## H5IO6 [P21/c, monoclinic]
r2SCAN+rVV10 shifted to the HSE06 gap results
principal refractive index at 589 nm (axis inclined 18° to c): 1.67
refractive index along the b axis at 589 nm: 1.73
n(589 nm) at 48° from the a axis: 1.77

## Nb2ZrTiS4Se4 [C2/m, monoclinic]
rVV10 results
average volume per atom: 22.1 Å^3/atom

## (132) Ti5Fe6Ga surface [Cmmm, orthorhombic], no spin
r²SCAN results
work function φ: 4.57 eV

## ordered Mg0.5Zn0.5Se [P-4m2, tetragonal], at 600 K
r2SCAN+rVV10 results
median MFP of heat-carrying phonons: 46 nm
median velocity of the phonons responsible for heat conduction: 2.3 km/s
median relaxation time τ of the heat carriers: 19 ps

## RhIr [C2/m, monoclinic]
r²SCAN results
average volume per atom: 13.9 Å^3/atom

## Fm-3m LiI(110) on I41/amd TiO2(101)
r2SCAN+rVV10 with HSE06 band edges results
Ev(film) - Ev(substrate): 2.44 eV
Ec(film) - Ec(substrate): 3.81 eV

## perovskite RbMnF3
r2SCAN+rVV10 results
cohesive energy (Ec): 4.43 eV atom⁻¹

## stannite Cu2CdSiTe4
an optimally tuned hybrid (PBE-based) results
tuned fraction of short-range exact exchange: 31.3 %
Wannier function spread (tuning orbital): 3.53 Å²

## RbCuScSe3 [P21/m, monoclinic]
r2SCAN+rVV10 results
abs. cross section per particle volume (small sphere in water, 400–700 nm): 9.1 μm²/μm³
abs. cross section per particle volume (small sphere in water, 700–1350 nm): 13 μm²/μm³

## Tl2InCrCl6 [R-3]
r2SCAN+U+rVV10 results
energy above hull (E_hull): 49 meV atom⁻¹
mass per unit volume: 4.80 g/cm3
ΔHf (incl. SOC): -1.183 eV atom⁻¹

## SrCdO2 [R-3m]
DD-r2SCANH with spin-orbit coupling results
offset of the lowest direct gap above the band gap computed with DD-r²SCANH: 0.54 eV

## Hf6NiBi2 [P-62m]
r²SCAN results
Bi quadrupolar coupling magnitude: 18.9 MHz
frequency of the uppermost Bi NQR line: 3.16 MHz

## Na2Li3TlBr6 [C2/m]
r2SCAN+rVV10 shifted to the HSE06 gap results
direct absorption onset at α = 1 μm⁻¹: 4.44 eV
computed absorption onset relative to the band gap: 0.81 eV
direct absorption onset at α = 10 μm⁻¹: 4.86 eV
optical absorption coefficient for vertical transitions at a wavelength of 589 nm: 0.00 per μm
photovoltaic efficiency limit of a 0.5 μm film from direct optical transitions: 0.0 %

## RbMg4PAs2 [P4/mmm, tetragonal]
AM05 results
remark: without LO-TO splitting
ω_max(Γ): 322 cm-1

## La2Co3CuAs4 [P-4m2, tetragonal]
r²SCAN results
largest sphere-integrated spin magnetic moment: 1.67 Bohr magnetons

## ScNb2Ga2 [P4/mbm, tetragonal]
r²SCAN results
Nb quadrupolar coupling magnitude: 52.6 MHz
frequency of the uppermost Nb NQR line: 8.37 MHz
main component Vzz of the EFG tensor at Ga: -1.74 ×10²¹ V/m²
asymmetry parameter of the electric field gradient at Ga: 0.09
Ga quadrupolar coupling magnitude: 7.21 MHz
frequency of the uppermost Ga NQR line: 3.61 MHz